{"compound": "K3PaPu3Se8", "space_group": "R-3m", "method": "r²SCAN+rVV10", "nearest-neighbour Pa–Se distance [angstrom]": 2.86, "nearest-neighbour Pu–Se distance [angstrom]": 2.93, "nearest-neighbour K–Se distance [angstrom]": 3.30}
{"compound": "HfNi4As4", "space_group": "Pm", "method": "r²SCAN+rVV10", "calculated density [g/cm³]": 9.12, "decomposition energy (negative if stable) [meV per atom]": 44, "cohesive energy [eV/atom]": 4.77, "N(EF) [per eV per atom]": 0.47}
{"compound": "Zn6Al", "space_group": "P4/nbm", "method": "DFT-r2SCAN", "absorption cross section per unit volume of a small sphere in water from 400 to 700 nm [μm²/μm³]": 3.2, "absorption cross section per unit volume of a small sphere in water from 700 to 1350 nm [μm²/μm³]": 1.1}
{"compound": "SrWF6", "space_group": "R-3", "method": "r²SCAN+U shifted to the HSE06 gap", "calculated absorption threshold measured from the band-gap energy [eV]": 4.06, "threshold energy for direct absorption of 10 per micrometer [eV]": 6.41, "α_dir(589 nm) [per μm]": 0.00, "ideal solar cell efficiency for a 0.5 μm thick absorber with direct absorption only [%]": 1.2}